Calculated properties

r²SCAN predicts that Y3Ni2CuAl3 (space group P-62m) has an energy above hull (E<sub>hull</sub>) of 17 meV/atom, an E<sub>coh</sub> of 4.58 eV/atom, a density of states at the Fermi level of 0.61 per eV per atom, a Sommerfeld constant without mass enhancement of 12.87 mJ/(mol K²) and a density ρ of 5.33 g/cm³.
r²SCAN gives tetragonal MnCo<sub>2</sub>Pt<sub>9</sub> (space group No. 123) an energy above hull (E<sub>hull</sub>) of 0.0 meV/atom, an E<sub>coh</sub> of 5.58 eV/atom, a density of states at the Fermi level of 0.80 per eV per atom, a Sommerfeld constant without mass enhancement of 22.8 mJ/(mol K²), a density ρ of 18.21 g/cm³ and a ΔH<sub>f</sub> (incl. SOC) of -0.242 eV/atom.
r²SCAN predicts that Sc2Zr4In3N3 (space group C2/c) has an energy above hull (E<sub>hull</sub>) of 8 meV/atom, an E<sub>coh</sub> of 5.65 eV/atom, a density of states at the Fermi level of 0.25 per eV per atom, a Sommerfeld constant without mass enhancement of 7.1 mJ/(mol K²) and a density ρ of 6.69 g/cm³.
r²SCAN predicts that tetragonal Sr<sub>2</sub>CrPt<sub>4</sub>Ge<sub>3</sub> (space group No. 115) has an energy above hull (E<sub>hull</sub>) of 55 meV/atom, an E<sub>coh</sub> of 4.91 eV/atom, a density of states at the Fermi level of 0.43 per eV per atom, a Sommerfeld constant without mass enhancement of 10.2 mJ/(mol K²), a density ρ of 10.4 g/cm³ and a ΔH<sub>f</sub> (incl. SOC) of -0.747 eV/atom.
r²SCAN gives rhombohedral Y<sub>3</sub>Hf<sub>3</sub>TaN<sub>8</sub> (space group No. 166) an energy above hull (E<sub>hull</sub>) of 48 meV/atom, an E<sub>coh</sub> of 7.02 eV/atom, a density of states at the Fermi level of 0.15 per eV per atom, a Sommerfeld constant without mass enhancement of 5.2 mJ/(mol K²), a density ρ of 9.13 g/cm³ and a ΔH<sub>f</sub> (incl. SOC) of -1.831 eV/atom.
r²SCAN predicts that rhombohedral Y<sub>2</sub>Ni<sub>15</sub>Ga<sub>2</sub> (space group No. 166) has an energy above hull (E<sub>hull</sub>) of 64 meV/atom, an E<sub>coh</sub> of 4.64 eV/atom, a density of states at the Fermi level of 0.85 per eV per atom, a Sommerfeld constant without mass enhancement of 38.2 mJ/(mol K²) and a density ρ of 8.33 g/cm³.
r²SCAN predicts that orthorhombic Cr<sub>5</sub>Rh<sub>6</sub>Ge (space group No. 71) has an energy above hull (E<sub>hull</sub>) of 0.0 meV/atom, an E<sub>coh</sub> of 4.75 eV/atom, a density of states at the Fermi level of 0.74 per eV per atom, a Sommerfeld constant without mass enhancement of 21.0 mJ/(mol K²) and a density ρ of 9.65 g/cm³.
r²SCAN predicts that monoclinic Nb<sub>5</sub>S<sub>2</sub> (space group No. 15) has an energy above hull (E<sub>hull</sub>) of 111 meV/atom, an E<sub>coh</sub> of 6.02 eV/atom, a density of states at the Fermi level of 0.68 per eV per atom, a Sommerfeld constant without mass enhancement of 11.13 mJ/(mol K²) and a density ρ of 7.64 g/cm³.
r²SCAN predicts that tetragonal MnCo<sub>3</sub>Al<sub>2</sub> (space group No. 123) has an energy above hull (E<sub>hull</sub>) of 28 meV/atom, an E<sub>coh</sub> of 4.49 eV/atom, a density of states at the Fermi level of 0.34 per eV per atom, a Sommerfeld constant without mass enhancement of 4.80 mJ/(mol K²) and a density ρ of 6.87 g/cm³.
r²SCAN predicts that monoclinic Cu<sub>5</sub>FeS<sub>4</sub> (space group No. 6) has an energy above hull (E<sub>hull</sub>) of 61 meV/atom, an E<sub>coh</sub> of 3.88 eV/atom, a density of states at the Fermi level of 0.09 per eV per atom, a Sommerfeld constant without mass enhancement of 2.1 mJ/(mol K²) and a density ρ of 5.26 g/cm³. Measurements on Cu5FeS4 (bornite, Pbca) find a density of 5.1 g/cm³ (specific gravity).
r²SCAN gives tetragonal Sc<sub>4</sub>Pd<sub>15</sub>Sn (space group No. 123) an energy above hull (E<sub>hull</sub>) of 0.0 meV/atom, an E<sub>coh</sub> of 4.84 eV/atom, a density of states at the Fermi level of 0.48 per eV per atom, a Sommerfeld constant without mass enhancement of 22.8 mJ/(mol K²), a density ρ of 9.98 g/cm³ and a ΔH<sub>f</sub> (incl. SOC) of -0.790 eV/atom.
r²SCAN predicts that monoclinic Li<sub>4</sub>PdNp<sub>3</sub>S<sub>8</sub> (space group No. 12) has an energy above hull (E<sub>hull</sub>) of 76 meV/atom, an E<sub>coh</sub> of 4.55 eV/atom, a density of states at the Fermi level of 0.44 per eV per atom, a Sommerfeld constant without mass enhancement of 16.6 mJ/(mol K²), a density ρ of 5.57 g/cm³ and a ΔH<sub>f</sub> (incl. SOC) of -1.583 eV/atom.
r²SCAN gives Pd4Au2Zn3 (space group C2/m) an energy above hull (E<sub>hull</sub>) of 60 meV/atom, an E<sub>coh</sub> of 3.46 eV/atom, a density of states at the Fermi level of 0.32 per eV per atom, a Sommerfeld constant without mass enhancement of 6.75 mJ/(mol K²), a density ρ of 12.57 g/cm³ and a ΔH<sub>f</sub> (incl. SOC) of -0.390 eV/atom.
r2SCAN+rVV10 gives monoclinic K<sub>2</sub>TlSnBr<sub>6</sub> (space group No. 14) an energy above hull (E<sub>hull</sub>) of 57 meV/atom, an E<sub>coh</sub> of 2.93 eV/atom, a density of states at the Fermi level of 0.17 per eV per atom, a Sommerfeld constant without mass enhancement of 4.0 mJ/(mol K²), a density ρ of 4.26 g/cm³ and a ΔH<sub>f</sub> (incl. SOC) of -1.254 eV/atom.
r²SCAN gives tetragonal ordered Hf<sub>0.5</sub>Ti<sub>0.5</sub>Al (space group No. 123) an energy above hull (E<sub>hull</sub>) of 54 meV/atom, an E<sub>coh</sub> of 4.97 eV/atom, a density of states at the Fermi level of 0.66 per eV per atom, a Sommerfeld constant without mass enhancement of 3.12 mJ/(mol K²), a density ρ of 6.68 g/cm³ and a ΔH<sub>f</sub> (incl. SOC) of -0.415 eV/atom.
r²SCAN predicts that LaGa2Al6 (space group P4/mmm) has an energy above hull (E<sub>hull</sub>) of 59 meV/atom, an E<sub>coh</sub> of 3.71 eV/atom, a density of states at the Fermi level of 0.45 per eV per atom, a Sommerfeld constant without mass enhancement of 9.54 mJ/(mol K²) and a density ρ of 4.40 g/cm³.
r²SCAN predicts that monoclinic ZrNb<sub>5</sub>C<sub>6</sub> (space group No. 12) has an energy above hull (E<sub>hull</sub>) of 9 meV/atom, an E<sub>coh</sub> of 7.66 eV/atom, a density of states at the Fermi level of 0.34 per eV per atom, a Sommerfeld constant without mass enhancement of 9.6 mJ/(mol K²) and a density ρ of 7.55 g/cm³.
r²SCAN gives AgAu3Ga (space group P21/m) an energy above hull (E<sub>hull</sub>) of 67 meV/atom, an E<sub>coh</sub> of 3.26 eV/atom, a density of states at the Fermi level of 0.31 per eV per atom, a Sommerfeld constant without mass enhancement of 3.65 mJ/(mol K²), a density ρ of 14.62 g/cm³ and a ΔH<sub>f</sub> (incl. SOC) of -0.062 eV/atom.
r²SCAN predicts that monoclinic HfZr<sub>4</sub>Ru (space group No. 12) has an energy above hull (E<sub>hull</sub>) of 77 meV/atom, an E<sub>coh</sub> of 6.11 eV/atom, a density of states at the Fermi level of 0.67 per eV per atom, a Sommerfeld constant without mass enhancement of 9.48 mJ/(mol K²), a density ρ of 8.54 g/cm³ and a ΔH<sub>f</sub> (incl. SOC) of -0.213 eV/atom.
r²SCAN gives tetragonal ScMgSb (space group No. 129) an energy above hull (E<sub>hull</sub>) of 92 meV/atom, an E<sub>coh</sub> of 3.42 eV/atom, a density of states at the Fermi level of 0.51 per eV per atom, a Sommerfeld constant without mass enhancement of 3.63 mJ/(mol K²), a density ρ of 4.41 g/cm³ and a ΔH<sub>f</sub> (incl. SOC) of -0.654 eV/atom.
r²SCAN gives orthorhombic TiPdP (space group No. 62) an energy above hull (E<sub>hull</sub>) of 12 meV/atom, an E<sub>coh</sub> of 5.03 eV/atom, a density of states at the Fermi level of 0.46 per eV per atom, a Sommerfeld constant without mass enhancement of 3.27 mJ/(mol K²) and a density ρ of 7.13 g/cm³.
r²SCAN gives monoclinic Li<sub>3</sub>PaPu<sub>2</sub>Se<sub>6</sub> (space group No. 12) an energy above hull (E<sub>hull</sub>) of 14 meV/atom, an E<sub>coh</sub> of 4.42 eV/atom, a density of states at the Fermi level of 0.70 per eV per atom, a Sommerfeld constant without mass enhancement of 19.7 mJ/(mol K²), a density ρ of 6.84 g/cm³ and a ΔH<sub>f</sub> (incl. SOC) of -1.669 eV/atom.
r²SCAN gives rhombohedral Sc<sub>3</sub>Pd<sub>4</sub>Cu (space group No. 166) an energy above hull (E<sub>hull</sub>) of 52 meV/atom, an E<sub>coh</sub> of 4.81 eV/atom, a density of states at the Fermi level of 0.61 per eV per atom, a Sommerfeld constant without mass enhancement of 11.52 mJ/(mol K²) and a density ρ of 7.80 g/cm³.
r²SCAN predicts that LaCo2SnSb (space group P4/nmm) has an energy above hull (E<sub>hull</sub>) of 197 meV/atom, an E<sub>coh</sub> of 4.26 eV/atom, a density of states at the Fermi level of 0.74 per eV per atom, a Sommerfeld constant without mass enhancement of 8.75 mJ/(mol K²), a density ρ of 8.26 g/cm³ and a ΔH<sub>f</sub> (incl. SOC) of -0.417 eV/atom.
r²SCAN predicts that monoclinic La<sub>6</sub>Ru<sub>3</sub>Bi (space group No. 11) has an energy above hull (E<sub>hull</sub>) of 66 meV/atom, an E<sub>coh</sub> of 4.93 eV/atom, a density of states at the Fermi level of 0.54 per eV per atom, a Sommerfeld constant without mass enhancement of 12.8 mJ/(mol K²), a density ρ of 7.41 g/cm³ and a ΔH<sub>f</sub> (incl. SOC) of -0.448 eV/atom.
r²SCAN gives monoclinic Ba<sub>2</sub>Sc<sub>3</sub>Sn<sub>4</sub> (space group No. 14) an energy above hull (E<sub>hull</sub>) of 76 meV/atom, an E<sub>coh</sub> of 3.96 eV/atom, a density of states at the Fermi level of 0.22 per eV per atom, a Sommerfeld constant without mass enhancement of 4.68 mJ/(mol K²), a density ρ of 5.52 g/cm³ and a ΔH<sub>f</sub> (incl. SOC) of -0.716 eV/atom.
r²SCAN predicts that cubic Ba<sub>4</sub>SrSb<sub>3</sub>O<sub>12</sub> (space group No. 229) has an energy above hull (E<sub>hull</sub>) of 66 meV/atom, an E<sub>coh</sub> of 4.99 eV/atom, a density of states at the Fermi level of 0.11 per eV per atom, a Sommerfeld constant without mass enhancement of 5.4 mJ/(mol K²), a density ρ of 6.46 g/cm³ and a ΔH<sub>f</sub> (incl. SOC) of -2.399 eV/atom.
r²SCAN predicts that cubic Nb<sub>3</sub>Ga<sub>2</sub>C (space group No. 213) has an energy above hull (E<sub>hull</sub>) of 30 meV/atom, an E<sub>coh</sub> of 5.95 eV/atom, a density of states at the Fermi level of 0.26 per eV per atom, a Sommerfeld constant without mass enhancement of 3.72 mJ/(mol K²) and a density ρ of 8.13 g/cm³.
r²SCAN gives Y2Pd2In3 (space group C2/m) an energy above hull (E<sub>hull</sub>) of 69 meV/atom, an E<sub>coh</sub> of 4.14 eV/atom, a density of states at the Fermi level of 0.59 per eV per atom, a Sommerfeld constant without mass enhancement of 9.73 mJ/(mol K²) and a density ρ of 7.87 g/cm³.
r2SCAN+U gives triclinic ordered Sr<sub>2.5</sub>Ca<sub>1.5</sub>Co<sub>3</sub>FeO<sub>12</sub> (space group No. 1) an energy above hull (E<sub>hull</sub>) of 76 meV/atom, a density of states at the Fermi level of 0.10 per eV per atom, a Sommerfeld constant without mass enhancement of 5.0 mJ/(mol K²) and a density ρ of 5.23 g/cm³.
r²SCAN gives ScVSb (space group Pnma) an energy above hull (E<sub>hull</sub>) of 104 meV/atom, an E<sub>coh</sub> of 4.39 eV/atom, a density of states at the Fermi level of 0.50 per eV per atom, a Sommerfeld constant without mass enhancement of 3.54 mJ/(mol K²), a density ρ of 5.93 g/cm³ and a ΔH<sub>f</sub> (incl. SOC) of -0.641 eV/atom.
r²SCAN gives rhombohedral Sr<sub>12</sub>Au<sub>6</sub>N (space group No. 148) an energy above hull (E<sub>hull</sub>) of 39 meV/atom, an E<sub>coh</sub> of 3.09 eV/atom, a density of states at the Fermi level of 0.52 per eV per atom, a Sommerfeld constant without mass enhancement of 23.2 mJ/(mol K²), a density ρ of 5.57 g/cm³ and a ΔH<sub>f</sub> (incl. SOC) of -0.623 eV/atom.